First-principles data

crystal, symmetry, method, remark, result
Ca2 Fr3 I7, I4/mmm, r²SCAN+rVV10, -, energy above the convex hull 13 meV atom⁻¹; density 4.66 g cm⁻³; formation energy per atom including spin-orbit coupling -1.788 eV/atom
Ag1 Cr3 Pd12, P4/mmm, DFT (r2SCAN), -, g(EF) 1.36 per eV per atom
Fe2Co3Al, P-3m1, DFT (r2SCAN), -, intermediate principal plasma energy normalized to the largest 1; fraction of incident solar radiation absorbed by a flat surface 41 %; visible light transmittance of a film 10 nm thick 20 %; plasmonic figure of merit −ε′/ε″ at 633 nm 0.23; R at 633 nm 62 %; difference in reflectivity between polarization directions at a wavelength of 633 nm 6 points
cesium plutonyl chloride, C2/m, LDA+U, -, maximum spin magnetic moment on a single atom 2.333 Bohr magnetons
Ba2 Mn3 O8, C2/m, r²SCAN+U, -, elastic stiffness constant C11 183 GPa; elastic stiffness constant C12 67.2 GPa; elastic stiffness constant C13 102 GPa; elastic stiffness constant C22 195 GPa; elastic stiffness constant C23 91.7 GPa; elastic stiffness constant C33 203 GPa
Lu2 Pt1 Si1, Amm2, DFT (r2SCAN), -, average interband ε₂ between 800 and 2500 nm 31
Au2 S4 Si1 Zn1, Pc, N12, doubtful: it includes the strain energy of another functional's geometry, formation enthalpy -0.4 eV/atom
Ag2V2TiS6, C2/m, OFR2, doubtful: it includes the strain energy of another functional's geometry, formation enthalpy -0.9 eV/atom